DFT results

SrZrSb2O8 [Cmmm] was studied in DFT (PBEsol), where its conventional cell volume equals 319.7 Å³ and its number of atoms in the cell equals 24.